First-principles data

crystal & symmetry & theory & modulus of elasticity in shear [GPa] & Young's modulus E [GPa] & Poisson ratio (ν) & density ρ [g/cm3] & bulk modulus of elasticity [GPa] & A^U \\
\hline
half-Heusler LiMgBi & F-43m & r2SCAN+rVV10 & 25.6 & 62.0 & 0.21 & 5.19 & 35.8 & 0.14 \\